Calculated properties

[rigid-ion Morse (force field)] rhombohedral BaTiO3 [R3m] (remark: doubtful): unit cell volume (hexagonal axes) = 192.4 Å³, number of atoms in the cell = 15
[PET-OMAD-S (machine-learned potential)] α-CuInSe2: cell volume = 385.5 Å³, number of atoms in the cell = 16, volume per atom = 24.09 Å³
[BLYP] SrHgF4 [P4/mmm, No. 123]: cell volume (6 atoms) = 95.23 Å³
[PET-OMat-S+D3(BJ) (machine-learned potential)] MgCd3Ti4N8 [P1]: volume of the conventional unit cell (16 atoms) = 215.9 Å³
[HSE06 hybrid DFT] BaCa2PAs [P4mm, No. 99]: volume of the conventional unit cell (Z = 1) = 181.8 Å³
[r2SCAN meta-GGA] Cs2NiH6 [Fm-3m, No. 225]: cell volume (Z = 4) = 676.8 Å³
[r2SCAN meta-GGA] Ta2MnCuPt12 [I4/mmm, No. 139]: unit cell volume (Z = 2) = 486.8 Å³
[r2SCAN meta-GGA] PtZn2Ga [P63/mmc, No. 194]: volume of the conventional unit cell (Z = 2) = 125.3 Å³, volume per atom = 15.66 Å³
[DFT (PBEsol)] Ti2S3 [R-3, No. 148]: cell volume (hexagonal axes, Z = 6) = 506.2 Å³
[r2SCAN meta-GGA] Tl3TaS4 [I-43m, No. 217]: volume of the unit cell = 465.0 Å³, number of formula units Z = 2
[DFT (PBEsol)] beta-SiC: volume of the conventional unit cell = 82.70 Å³, number of formula units Z = 4, volume per atom = 10.34 Å³
[MACE-MPA-0 (machine-learned potential)] SiGe4 [R-3m, No. 166]: cell volume (hexagonal axes) = 681.0 Å³, number of formula units Z = 6, volume per atom = 22.70 Å³